DFT results

| formula | space group | method | remark | result |
|---|---|---|---|---|
| In$_2$GaAlAs$_4$ | Amm2, #38 | PET-OMAD-S (machine-learned potential) | - | unit-cell volume 406.7 Å³; number of atoms in the cell 16 |
| HoPSeS$_3$ | P$\bar{1}$, #2 | r2SCAN+rVV10 | - | cell volume V 291.2 Å³; number of formula units Z 2 |
| Zn$_2$SeTe | P3m1, #156 | PBE+U | - | conventional cell volume 104.8 Å³; number of atoms in the cell 4 |
| Rh4As4Te3Se | R3 | PET-OMAD-S (machine-learned potential) | - | unit cell volume (hexagonal axes) 684.4 Å³; number of formula units Z 3 |
| Mn5SeTe4 | I-4m2 | MACE-MPA-0 (machine-learned potential) | not the ground state | unit cell volume 633.1 Å³; number of atoms in the cell 20 |
| SiC | P3m1, #156 | HSE06 | - | unit-cell volume 102.6 Å³; number of atoms in the cell 10 |
| GeSi$_2$N$_4$ | I$\bar{4}$2d, #122 | GFN1-xTB (tight binding) | - | cell volume V 305.4 Å³; number of formula units Z 4 |
| Pt5Ni4Au | P4/mmm | PET-OMat-S (machine-learned potential) | - | conventional cell volume (10 atoms) 140.0 Å³; volume per atom 14.00 Å³ |
| B$_4$As$_3$P | P6$_3$mc, #186 | HSE06 | - | unit cell volume (Z = 2) 208.3 Å³ |
| CsTlIn$_2$ICl$_3$ | Cm, #8 | PET-MAD-S 1.6 (machine-learned potential) | - | volume of the conventional unit cell 1206 Å³; number of atoms in the cell 32 |
| NaCuHgI$_4$ | P222, #16 | MACE-MPA-0 (machine-learned potential) | - | cell volume V (Z = 1) 290.3 Å³ |
| Mn$_2$Co$_4$AlGe | P4/mmm, #123 | r2SCAN | - | unit cell volume (8 atoms) 91.28 Å³ |
| Ti2SiGe | C2/m | LDA | - | unit-cell volume 116.2 Å³; number of formula units Z 2; volume per atom 14.52 Å³ |
| TaCo$_8$ | I4/mmm, #139 | r2SCAN | - | unit cell volume 205.2 Å³; number of formula units Z 2 |
| KLi$_2$Cu$_3$As$_2$ | R$\bar{3}$m, #166 | r2SCAN | - | unit cell volume (hexagonal axes) 475.2 Å³; number of atoms in the cell 24 |
| Ti$_3$RuRh$_2$ | P4/mmm, #123 | r2SCAN+rVV10 | - | unit cell volume 86.97 Å³; number of atoms in the cell 6 |
| Cs$_2$SnF$_6$ | Fm$\bar{3}$m, #225 | PET-MAD-S 1.6 (machine-learned potential) | - | cell volume V (36 atoms) 766.3 Å³ |
| BaAlAsPO$_8$ | P3m1, #156 | r2SCAN | - | volume of the unit cell (Z = 1) 170.0 Å³; volume per atom 14.17 Å³ |
| YSi2 | P6/mmm | PBEsol | - | unit cell volume (Z = 1) 55.78 Å³; volume per atom 18.59 Å³ |
| chalcopyrite AgFeSe2 | I-42d | PBE+D3 | - | volume of the conventional unit cell (16 atoms) 367.0 Å³; volume per atom 22.94 Å³ |
| In2AsTe | R-3m | r2SCAN | - | unit cell volume (hexagonal axes, Z = 3) 314.0 Å³ |
| Pb$_3$ZnSTe$_3$ | R3m, #160 | PBE0 | doubtful: this method may have relaxed the cell to another structure than the given one | unit-cell volume (hexagonal axes, 24 atoms) 740.0 Å³; volume per atom 30.83 Å³ |
| GaAlPSb | Pmc2$_1$, #26 | HSE06 | - | conventional cell volume 195.8 Å³; number of formula units Z 2 |
| NaCa$_3$Bi$_2$H | Immm, #71 | PBEsol | - | volume of the unit cell (14 atoms) 364.0 Å³ |